First-principles data

Crystal; Space group; Method; Result
cubic perovskite CaHfO3; Pm-3m; r2SCAN meta-GGA; "unit cell volume 67.31 Å³; number of atoms in the cell 5"
SnPbSSe; R3m; MACE-MPA-0 (machine-learned potential); "unit cell volume (hexagonal axes) 331.3 Å³; number of formula units Z 3"
aluminum antimonide AlSb; F-43m; DFT-LDA; unit cell volume (8 atoms) 230.4 Å³
ordered Hf0.8Zr0.2S2; C2/m; PBE+D3(BJ); "unit cell volume 649.7 Å³; number of atoms in the cell 30"
In2H2Cl3F; Fmmm; DFT (PBEsol); "unit cell volume 714.3 Å³; number of atoms in the cell 32"
rubidium hafnium fluoride Rb2HfF6; P-3m1; r2SCAN meta-GGA; "unit cell volume 154.1 Å³; number of atoms in the cell 9"
MoPd4Pt5 intermetallic; P4/mmm; r2SCAN meta-GGA; unit cell volume (10 atoms) 150.8 Å³
lithium copper manganese sulfide LiCuMn4S8; F-43m; SevenNet-l3i5 (machine-learned potential); "unit cell volume 930.0 Å³; number of atoms in the cell 56"
C22H16F6O2S2; P-1; r2SCAN+rVV10; "unit cell volume 493.4 Å³; number of atoms in the cell 48"
TiWCo5Pt; Pmm2; HSEsol; "unit cell volume 91.43 Å³; number of atoms in the cell 8"
Al3As2Sb; P3m1; PET-OMat-S (machine-learned potential); "unit cell volume 154.1 Å³; number of atoms in the cell 6"
Hf2TaIn intermetallic; P4/mmm; r2SCAN meta-GGA; "unit cell volume 83.32 Å³; number of formula units Z 1"
La6YAg2; C2/m; r2SCAN meta-GGA; "unit cell volume 588.8 Å³; number of atoms in the cell 18"
K5H4Cl; Immm; SevenNet-0 (machine-learned potential); unit cell volume (20 atoms) 511.3 Å³
ordered Ba0.5Sr0.5TiO3; Fm-3m; MS2; "unit cell volume 492.4 Å³; number of atoms in the cell 40; volume per atom 12.31 Å³"
molybdenum rhenium telluride Mo3ReTe8; Pmm2; optB88-vdW; "unit cell volume 325.9 Å³; number of formula units Z 1"
ordered Na1.5Li0.5PdH6; P-4m2; r2SCAN+rVV10; "unit cell volume 177.7 Å³; number of atoms in the cell 18"
indium gold antimonide InAu2Sb3; Imm2; r2SCAN meta-GGA; unit cell volume (Z = 2) 336.5 Å³
SrHgCl3; R3c; PET-MAD-S 1.6 (machine-learned potential); "unit cell volume (hexagonal axes) 946.3 Å³; number of formula units Z 6"
Cu3AsS4; P-43m; r2SCAN-L; "unit cell volume 147.5 Å³; number of atoms in the cell 8"
K3OI; P4/mmm; HSE06 hybrid DFT; unit cell volume (Z = 1) 151.5 Å³
barium yttrium nickel phosphide BaYNi4P4; P4/mmm; r2SCAN meta-GGA; "unit cell volume 161.2 Å³; number of atoms in the cell 10; volume per atom 16.12 Å³"
potassium platinum germanide KPtGe2; Cmcm; r2SCAN meta-GGA; "unit cell volume 356.0 Å³; number of formula units Z 4; volume per atom 22.25 Å³"
tetragonal GeO2; -; MACE-MPA-0 (machine-learned potential); "unit cell volume 58.37 Å³; number of formula units Z 2"
Ga3PAs2; P3m1; GFN1-xTB (tight binding); unit cell volume (12 atoms) 281.4 Å³
Ba8As3PCl4; R-3m; r2SCAN+rVV10; unit cell volume (hexagonal axes, 48 atoms) 1710 Å³
strontium aluminum gallium sulfide SrAl2Ga2S7; P-1; DFT (PBEsol); unit cell volume (Z = 2) 575.2 Å³
Mg2Pd9Pt intermetallic; P4/mmm; r2SCAN meta-GGA; "unit cell volume 181.0 Å³; number of formula units Z 1"
Mg2AuGaS4; I-42m; r2SCAN+rVV10+SOC; unit cell volume (16 atoms) 345.1 Å³
potassium zinc fluoride K2ZnF4; I4/mmm; DFT (PBEsol); unit cell volume (Z = 2) 214.4 Å³
calcium magnesium copper arsenide CaMgCu2As2; R-3m; r2SCAN meta-GGA; "unit cell volume (hexagonal axes) 676.1 Å³; number of formula units Z 6; volume per atom 18.78 Å³"
lanthanum aluminum fluoride LaAlF6; Fm-3m; CHGNet 0.3.0 (machine-learned potential); unit cell volume (Z = 4) 574.6 Å³